## monoclinic Tb4As2Se3 (No. 8)
r2SCAN+rVV10 results
unit cell volume: 490.1 Å³
number of formula units Z: 2

## Dy3Ir3Sb2 (Cmcm)
PBE results
volume of the conventional unit cell (32 atoms): 692.8 Å³